DFT results

Within r2SCAN with HSE06 band edges, N incorporated on the O sublattice in bismuth oxide (Bi2O3) (space group P2_1/c) (reduced coordinates (0.22, 0.05, 0.34), position 4e) (remark: further charges may be stable) is found to have a number of unpaired electrons (q = +3) of 2 and a number of unpaired electrons (q = -1) of 0.00.
Within r2SCAN+rVV10 with HSE06 band edges, As incorporated on the S sublattice in zirconium sulfide (ZrS3) (space group Cmcm) (on the 8g position, fractional coordinates 0.2, 0.91, 0.25) is found to have a number of unpaired electrons (q = +3) of 0.00, a number of unpaired electrons (q = +2) of 1, a number of unpaired electrons (q = 0) of 1 and a number of unpaired electrons (q = -1) of 0.00.
Si on V's site in Mg2VN3 (space group Cmc21) was studied in r2SCAN with HSE06 band edges (remark: further charges may be stable), where its number of unpaired electrons (q = 0) equals 1 and its number of unpaired electrons (q = -1) equals 0.00.
Within r2SCAN with HSE06 band edges, a missing O atom in praseodymium indium oxide (PrInO3) (space group Pnma) (8d: 0.2, 0.56, 0.69) (remark: further charges may be stable) is found to have a number of unpaired electrons (q = +2) of 0.00, a number of unpaired electrons (q = +1) of 1 and a number of unpaired electrons (q = 0) of 0.00.
Fe incorporated on the Sc sublattice in Sc2SeS2 (space group Immm) was studied in r2SCAN with HSE06 band edges, where its number of unpaired electrons (q = +1) equals 4, its number of unpaired electrons (q = 0) equals 5 and its number of unpaired electrons (q = -1) equals 4.
Interstitial N in indium gallium nitride (InGaN2) (space group Pmc2_1) was studied in r2SCAN with HSE06 band edges, where its number of unpaired electrons (q = +2) equals 1, its number of unpaired electrons (q = +1) equals 2 and its number of unpaired electrons (q = 0) equals 1.
Within r2SCAN with HSE06 band edges, O incorporated on the F sublattice in zinc tin fluoride (ZnSnF6) (space group R-3) is found to have a number of unpaired electrons (q = +1) of 2, a number of unpaired electrons (q = 0) of 1 and a number of unpaired electrons (q = -1) of 0.00.
Within r2SCAN with HSE06 band edges, interstitial K in K2HfH6 (space group P-62m) is found to have a number of unpaired electrons (q = +1) of 0.00 and a number of unpaired electrons (q = 0) of 1.
Within r2SCAN+rVV10 with HSE06 band edges, Ag on the Mg site in silver magnesium indium telluride (AgMg2InTe4) (space group I-42m) (remark: further charges may be stable) is found to have a number of unpaired electrons (q = 0) of 1 and a number of unpaired electrons (q = -1) of 0.00.
Within r2SCAN with HSE06 band edges, a missing O atom in magnesium cadmium zinc oxide (Mg2CdZnO4) (space group I-42m) (remark: further charges may be stable) is found to have a number of unpaired electrons (q = +2) of 0.00, a number of unpaired electrons (q = +1) of 1 and a number of unpaired electrons (q = 0) of 0.00.
Within r2SCAN with HSE06 band edges, Li incorporated on the Mg sublattice in MgGa2SiAs4 (space group I-42m) (remark: further charges may be stable) is found to have a number of unpaired electrons (q = 0) of 1 and a number of unpaired electrons (q = -1) of 0.00.
Within r2SCAN with HSE06 band edges, a missing P atom in Mg2SnSiP4 (space group I-4) is found to have a number of unpaired electrons (q = +3) of 0.00, a number of unpaired electrons (q = +2) of 1, a number of unpaired electrons (q = +1) of 0.00, a number of unpaired electrons (q = 0) of 1 and a number of unpaired electrons (q = -1) of 0.00.